Simulation summary

According to HSE (33% exact exchange) defect and phase energies with PBEsol corrections in mass action, GaAs with 50% GaSb, doped with 10^18.43 cm⁻³ Cd, grown at 500 °C with anion share 0.3 has a log10 concentration at the solubility limit (at./cm³) of 18.41 and a supersaturation (μ − μ$_{sat}$) of 0.00722 eV. At the VASP (PBEsol) level, GaAs doped with magnesium (10^17 cm⁻³) and oxygen (10^15 cm⁻³) at a growth temperature of 800 °C and an anion share of 0.25 (remark: an upper limit) shows a log10 concentration at the solubility limit (at./cm³) of 10.00.